Within DFT (r2SCAN), CuInTeS (space group I2<sub>1</sub>2<sub>1</sub>2<sub>1</sub>) is found to have a computed E<sub>P</sub> at the smallest direct gap of 3.31 eV.

Within r2SCAN+U and HSE06, Mn<sub>2</sub>Si(P<sub>2</sub>O<sub>7</sub>)<sub>2</sub> (space group C2/c) is found to have a high-frequency dielectric constant of 2.55, a vibrational part of the static dielectric constant of 3.71, a real part of the refractive index of 1.60, a double refraction of 0.015, a R (below E<sub>g</sub>) of 0.053 and an electronic dipole polarizability of 21.4 Å³ per formula unit.

Na<sub>3</sub>Tm<sub>3</sub>TeSe<sub>8</sub> (space group R-3m) was studied in r2SCAN+rVV10, where its valence-band hole effective mass within the ab plane equals 0.68 m₀ and its effective hole mass along the crystallographic c axis equals 2.8 m₀.

Within DFT (r2SCAN), Na<sub>3</sub>Pr(BO<sub>3</sub>)<sub>2</sub> (space group P2<sub>1</sub>/c) is found to have an elastic constant C<sub>11</sub> of 168 GPa, an elastic constant C<sub>12</sub> of 29.9 GPa, an elastic constant C<sub>13</sub> of 39.9 GPa, an elastic constant C<sub>22</sub> of 101 GPa, an elastic constant C<sub>23</sub> of 54.0 GPa and an elastic constant C<sub>33</sub> of 98.1 GPa.